DFT results

Calculations on Sc6SbAs3S2 (C2/m) with DFT (r2SCAN) yield a formation energy of -1.68 eV per atom.

Calculations on triclinic CoF6Nb (P-1) with r2SCAN+U yield a formation energy of -2.90 eV per atom.

With DFT (r2SCAN), we obtain for trigonal Be2EuP2 (P-3m1) a formation energy of -0.85 eV per atom.

Calculations on tetragonal FI2InSr (P4/nmm) with optB86b-vdW yield a formation energy of -1.94 eV per atom.

Calculations on orthorhombic B2Ir2Sr (Fddd) with DFT-LDA (remark: doubtful: it includes the strain energy of another functional's geometry) yield a formation energy of -0.67 eV per atom.

Calculations on orthorhombic Cu3PtRh2 (Amm2) with PET-MAD-S 1.6 (machine-learned potential) yield a formation energy of -0.01 eV per atom.

With r2SCAN+rVV10, we obtain for monoclinic CsFeLuSe3 (P21/m) a formation energy of -1.45 eV per atom.

Calculations on fayalite (Fe2O4Si) with revPBE yield a formation energy of -1.53 eV per atom. In the lab, it shows a formation enthalpy of -347.3 kcal/mol (298 K).

With DFT (r2SCAN), we obtain for hexagonal LaMg6Y2 (P6/mmm) a formation energy of -0.09 eV per atom.

With DFT (r2SCAN), we obtain for monoclinic As5Ca3InW (Cm) (spin-restricted) a formation energy of -0.72 eV per atom.

Calculations on trigonal S6SnTaTi (P3m1) with DFT (r2SCAN) (remark: doubtful: it includes the strain energy of another functional's geometry) yield a formation energy of -1.05 eV per atom.

With DFT (r2SCAN), we obtain for cubic Ag3O4Sr (Pm-3n) a formation energy of -0.98 eV per atom.

Calculations on monoclinic Cr3Na2Se4Te2 (C2/m) with DFT (r2SCAN) yield a formation energy of -0.87 eV per atom.

Calculations on HfSnPtS2Se4 (Cm) with rev-vdW-DF2 yield a formation energy of -0.73 eV per atom.

With hybrid DFT (HSE06), we obtain for InGa3N2As2 (P3m1) a formation energy of 0.00 eV per atom.

Calculations on monoclinic GeSi3Te4Ti2Zr2 (C2) with DFT (PBEsol) yield a formation energy of -0.78 eV per atom.

Calculations on monoclinic B4Ba4CaLiO28Si8 (Cm) with PBE0 yield a formation energy of -2.90 eV per atom.

Calculations on rhombohedral FeO6OsPb2 (R3) with hybrid DFT (HSE06) yield a formation energy of -1.17 eV per atom.

Calculations on trigonal MoS3Se5W3 (P3m1) with HSE06+D3(BJ) (remark: doubtful: it includes the strain energy of another functional's geometry) yield a formation energy of -0.76 eV per atom.

With DFT (r2SCAN), we obtain for SrEuCl2F2 (P4mm) a formation energy of -3.56 eV per atom.

With DFT (r2SCAN), we obtain for monoclinic CMoTa (C2/m) a formation energy of -0.41 eV per atom.

Calculations on rhombohedral InSe3Y (R3m) with r2SCAN+rVV10 yield a formation energy of -1.40 eV per atom.

With DFT (r2SCAN), we obtain for orthorhombic Ag8Mg6ReSc3Sn9 (Imm2) a formation energy of -0.18 eV per atom.

With DFT (r2SCAN), we obtain for orthorhombic MoVW (Amm2) a formation energy of -0.11 eV per atom.